Computed values

Calculations on tetragonal Ba2Mg4Sn3Sb (barium magnesium tin antimonide) (P-4m2) with r²SCAN yield an average Bader charge of Ba of 1.26 e, an average Bader charge of Mg of 1.45 e, an average Bader charge of Sn of -2.26 e and an average Bader charge of Sb of -1.55 e.

With r²SCAN, we obtain for tetragonal CaPt2AlSn intermetallic (P4/nmm) an average Bader charge of Ca of 1.44 e, an average Bader charge of Pt of -1.88 e, an average Bader charge of Al of 1.89 e and an average Bader charge of Sn of 0.43 e.

With r²SCAN, we obtain for hexagonal La3Ni2In3 intermetallic (P-62m) an average Bader charge of La of 1.28 e, an average Bader charge of Ni of -1.02 e and an average Bader charge of In of -0.60 e.

With r2SCAN+rVV10, we obtain for monoclinic LaTbNBr3 (C2/m) an average Bader charge of La of 1.95 e, an average Bader charge of Tb of 1.92 e, an average Bader charge of N of -1.75 e and an average Bader charge of Br of -0.71 e.

With r²SCAN, we obtain for NASICON-type SrTi4(PO4)6 an average Bader charge of Sr of 1.72 e, an average Bader charge of Ti of 2.47 e, an average Bader charge of P of 3.91 e and an average Bader charge of O of -1.46 e.

Calculations on tetragonal ZrV2Ru5B2 (zirconium vanadium ruthenium boride) (P4/mbm) with r²SCAN yield an average Bader charge of Zr of 1.43 e, an average Bader charge of V of 1.21 e, an average Bader charge of Ru of -0.71 e and an average Bader charge of B of -0.17 e.

With r2SCAN+U, we obtain for monoclinic manganese sulphate (C2/c) an average Bader charge of Mn of 1.62 e, an average Bader charge of S of 4.08 e and an average Bader charge of O of -1.43 e.

With r²SCAN, we obtain for tetragonal Zr3Mn intermetallic (P4/mmm) an average Bader charge of Zr of 0.27 e and an average Bader charge of Mn of -0.82 e.

Calculations on MgPdCu4 (F-43m) with r²SCAN yield an average Bader charge of Mg of 1.62 e, an average Bader charge of Pd of -0.65 e and an average Bader charge of Cu of -0.24 e.

Calculations on trigonal Sr3HfGe2O9 (P-3m1) with r²SCAN yield an average Bader charge of Sr of 1.62 e, an average Bader charge of Hf of 2.66 e, an average Bader charge of Ge of 2.56 e and an average Bader charge of O of -1.41 e.

Calculations on rhombohedral Y4ScIn3 intermetallic (R-3m) with r²SCAN yield an average Bader charge of Y of 1.33 e, an average Bader charge of Sc of 0.66 e and an average Bader charge of In of -1.99 e.

Calculations on RbYbZrF7 (Cmcm) with r²SCAN yield an average Bader charge of Rb of 0.93 e, an average Bader charge of Yb of 1.81 e, an average Bader charge of Zr of 2.81 e and an average Bader charge of F of -0.79 e.

With r²SCAN, we obtain for orthorhombic Y2IrZn intermetallic (Amm2) an average Bader charge of Y of 1.60 e, an average Bader charge of Ir of -2.24 e and an average Bader charge of Zn of -0.96 e.

With r²SCAN, we obtain for orthorhombic Fe2Ni intermetallic (Immm) an average Bader charge of Fe of 0.20 e and an average Bader charge of Ni of -0.39 e.

With r²SCAN, we obtain for Sc3Ni4As4 (Immm) an average Bader charge of Sc of 1.57 e, an average Bader charge of Ni of -0.17 e and an average Bader charge of As of -1.01 e.

Calculations on orthorhombic ZrRuSi (zirconium ruthenium silicide) (Pnma) with r²SCAN yield an average Bader charge of Zr of 1.64 e, an average Bader charge of Ru of -1.30 e and an average Bader charge of Si of -0.34 e.

Calculations on V8Ru (I4/mmm) with r²SCAN yield an average Bader charge of V of 0.19 e and an average Bader charge of Ru of -1.55 e.

Calculations on tetragonal MnFe2PtN (manganese iron platinum nitride) (P4/mmm) with r²SCAN yield an average Bader charge of Mn of 1.07 e, an average Bader charge of Fe of 0.89 e, an average Bader charge of Pt of -1.28 e and an average Bader charge of N of -1.56 e.

With r²SCAN, we obtain for monoclinic BaLa2BeS5 (barium lanthanum beryllium sulfide) (P21/c) an average Bader charge of Ba of 1.49 e, an average Bader charge of La of 1.95 e, an average Bader charge of Be of 1.67 e and an average Bader charge of S of -1.41 e.

Calculations on SrCa3Pt (C2) with r²SCAN yield an average Bader charge of Sr of 0.95 e and an average Bader charge of Pt of -3.17 e.

With r2SCAN+rVV10, we obtain for monoclinic Rb2Li2PaTe4 (rubidium lithium protactinium telluride) (C2/m) an average Bader charge of Rb of 0.79 e, an average Bader charge of Li of 0.87 e, an average Bader charge of Pa of 1.93 e and an average Bader charge of Te of -1.31 e.

With r2SCAN+U, we obtain for MgMn2(PO4)2F2 (P1) an average Bader charge of Mg of 1.79 e, an average Bader charge of Mn of 1.98 e, an average Bader charge of P of 3.88 e, an average Bader charge of O of -1.50 e and an average Bader charge of F of -0.76 e.

With r²SCAN, we obtain for Hf7SiO16 (P1) an average Bader charge of Hf of 2.73 e, an average Bader charge of Si of 3.29 e and an average Bader charge of O of -1.40 e.

Calculations on monoclinic cadmium tellurite (P21/c) with r²SCAN yield an average Bader charge of Cd of 1.37 e, an average Bader charge of Te of 2.32 e and an average Bader charge of O of -1.23 e.